Calculated properties

Compound; Symmetry; Functional; Magnetization M [μ_B/atom]
W2O5Cl2; C2/m, monoclinic; r²SCAN+D4; 0.00
RbPt4Ge2; R-3m, rhombohedral; r2SCAN; 0.00
Rb2PbF6; Fm-3m, cubic; r²SCAN+rVV10; 0.00
La3Ni2B2N3; I4/mmm; r2SCAN; 0.00
tetragonal LaOCl; P4/nmm, tetragonal; r²SCANh; 0.00
Li2SrCu2As2; R-3m, rhombohedral; PBEsol; 0.00
ice VIII (H2O); I41/amd; r2SCAN; 0.00
Ca5MgSe; R3m, rhombohedral; r2SCAN; 0.07